Calculations on Y4Se2S (R-3m, no. 166) with r2SCAN+rVV10 yield a NN Y–S separation of 2.74 Å and a NN Y–Se separation of 2.87 Å. With r2SCAN, we obtain for CoRh2Ge4 (C2/m, no. 12) a NN Co–Ge separation of 2.34 Å and a NN Rh–Ge separation of 2.40 Å. Calculations on Fr2HgCl2F2 (I4/mmm, no. 139) with r2SCAN+rVV10 yield a NN Hg–F separation of 2.47 Å, a NN Hg–Cl separation of 2.48 Å and a NN Fr–F separation of 3.16 Å. Calculations on La2Rh4AuSb3 (P-4m2) with r2SCAN yield a NN Rh–Sb separation of 2.53 Å, a NN Rh–Au separation of 2.67 Å and a NN La–Rh separation of 3.31 Å. With r2SCAN, we obtain for Mg4MnN4 (P-1, no. 2) a NN Mn–N separation of 1.82 Å and a NN Mg–N separation of 2.06 Å. With r2SCAN, we obtain for Na3Ca2ZrO6 (C2/m, no. 12) a NN Zr–O separation of 2.12 Å, a NN Ca–O separation of 2.34 Å and a NN Na–O separation of 2.41 Å. With r2SCAN, we obtain for V2CuGa (P4/mmm, no. 123) a NN Cu–Ga separation of 2.56 Å and a closest V–V contact distance of 2.56 Å. With r2SCAN+rVV10, we obtain for TlPb2YCl8 (P2/m, no. 10) a NN Y–Cl separation of 2.63 Å, a NN Pb–Cl separation of 2.80 Å and a NN Tl–Cl separation of 3.07 Å. With r2SCAN+rVV10, we obtain for BaAg2SnSe2S2 (C2, no. 5) a NN Sn–S separation of 2.41 Å, a NN Ag–S separation of 2.47 Å, a NN Sn–Se separation of 2.53 Å and a NN Ba–S separation of 3.33 Å. With r2SCAN+rVV10, we obtain for YScSb2 (R-3m, no. 166) a NN Sc–Sb separation of 2.95 Å and a NN Y–Sb separation of 3.07 Å. With r2SCAN, we obtain for LaNiAs (P-6m2, no. 187) a NN Ni–As separation of 2.40 Å and a NN La–As separation of 3.16 Å. Calculations on Hf2Al6Ge (C2/m, no. 12) with r2SCAN yield a closest Al–Al contact distance of 2.66 Å and a NN Hf–Ge separation of 2.66 Å. With r2SCAN, we obtain for EuBiV2O8 (I-4m2) a NN V–O separation of 1.71 Å, a NN Eu–O separation of 2.38 Å and a NN Bi–O separation of 2.39 Å. With r2SCAN, we obtain for Y2ZrNbN4 (P2/m, no. 10) a NN Nb–N separation of 2.26 Å, a NN Zr–N separation of 2.28 Å and a NN Y–N separation of 2.39 Å. With r2SCAN, we obtain for Ag2BiScS4 (P2/m, no. 10) a NN Sc–S separation of 2.63 Å, a NN Ag–S separation of 2.70 Å and a NN Bi–S separation of 2.79 Å. With r2SCAN+rVV10, we obtain for CsEuBr3 (cesium europium tribromide) (Pnma, no. 62) a NN Eu–Br separation of 2.97 Å and a NN Cs–Br separation of 3.62 Å.